Calculated properties

InAg2Ba8 (C2/m) | r²SCAN | conventional cell volume (Z = 2): 1025 Å³
Ti3HfO8 (P2) | GFN1-xTB (tight binding) | conventional cell volume: 115.9 Å³ | number of formula units Z: 1
MgSr2PoO6 (P2_1/c) | r²SCAN | conventional cell volume (Z = 2): 266.8 Å³
Mo6Fe4Zn3O24 (P-1) | r2SCAN+U | conventional cell volume (Z = 1): 513.2 Å³ | volume per atom: 13.87 Å³